Computed values

Hf4ZrS9Te [P3m1]
functional: rVV10
conventional cell volume: 353.3 Å³
number of formula units Z: 1

GeTiCSn [Pmm2]
functional: DFT (PBEsol)
conventional cell volume (Z = 1): 75.51 Å³

cubic PdNi [Pm-3m]
functional: r2SCAN+rVV10
conventional cell volume (2 atoms): 25.55 Å³

rhombohedral Li8ReO6 [R-3]
functional: DFT (r2SCAN)
conventional cell volume (hexagonal axes): 379.8 Å³
number of formula units Z: 3
volume per atom: 8.440 Å³

AlV4S8 [F-43m]
functional: BLYP
conventional cell volume: 980.7 Å³
number of atoms in the cell: 52
volume per atom: 18.86 Å³

trigonal Al5Ga3Te2Se3S3 [P3m1]
functional: PBE+D3(BJ)
conventional cell volume: 394.4 Å³
number of atoms in the cell: 16

orthorhombic BiSbO4 [Cmmm]
functional: PET-MAD-S 1.6 (machine-learned potential)
conventional cell volume (12 atoms): 171.9 Å³
volume per atom: 14.32 Å³

hexagonal TiNbC2 [P-6m2]
functional: DFT (PBE)
conventional cell volume: 44.99 Å³
number of formula units Z: 1

tetragonal Sr2SF2 [I4/mmm]
functional: DFT (PBEsol)
conventional cell volume (10 atoms): 189.6 Å³
volume per atom: 18.96 Å³

rhombohedral CaSc2FeO6 [R-3]
functional: DFT (PBEsol)
conventional cell volume (hexagonal axes): 347.0 Å³
number of formula units Z: 3
volume per atom: 11.57 Å³

monoclinic Na2PdBr6 [P21/c]
functional: r2SCAN+rVV10
conventional cell volume: 472.5 Å³
number of atoms in the cell: 18

rhombohedral Nb3WC4 [R-3m]
functional: DFT (PBEsol)
conventional cell volume (hexagonal axes, 24 atoms): 259.3 Å³

trigonal Pu2O2S [P-3m1]
functional: PET-OMat-S+D3(BJ) (machine-learned potential)
conventional cell volume: 81.71 Å³
number of formula units Z: 1

rhombohedral Pb2O3 [R-3]
functional: DFT (r2SCAN)
remark: doubtful: it relaxed to a cell whose proportions differ from the given one's by over 8%
conventional cell volume (hexagonal axes, Z = 6): 534.8 Å³
volume per atom: 17.83 Å³

zircon-type YbPO4
functional: rVV10
conventional cell volume: 290.2 Å³
number of atoms in the cell: 24
volume per atom: 12.09 Å³

rhombohedral Ta7Ag6 [R-3m]
functional: DFT (PBEsol)
conventional cell volume (hexagonal axes, Z = 3): 669.0 Å³
volume per atom: 17.15 Å³

monoclinic ZnFe2Cl8 [C2/m]
functional: r2SCAN+U+rVV10
conventional cell volume (Z = 2): 492.1 Å³
volume per atom: 22.37 Å³

tetragonal ZrTa3Re4 [P4/mmm]
functional: DFT (r2SCAN)
conventional cell volume: 132.6 Å³
number of formula units Z: 1

tetragonal Ca3Ni2BN4 [P-4m2]
functional: DFT (r2SCAN)
conventional cell volume: 140.0 Å³
number of atoms in the cell: 10

monoclinic NaHgSe [C2/m]
functional: PET-MAD-S 1.6 (machine-learned potential)
conventional cell volume: 346.0 Å³
number of atoms in the cell: 12

Ba2H3Br [P-3m1]
functional: DFT (PBEsol)
conventional cell volume (Z = 1): 124.4 Å³

monoclinic V3RuCN [C2]
functional: DFT (r2SCAN)
conventional cell volume (Z = 2): 128.1 Å³
volume per atom: 10.68 Å³

Ni3GaC [R-3m]
functional: hybrid DFT (HSE06)
conventional cell volume (hexagonal axes, Z = 3): 156.5 Å³

ScGaN2 [R-3m]
functional: MACE-MPA-0 (machine-learned potential)
conventional cell volume (hexagonal axes): 126.5 Å³
number of formula units Z: 3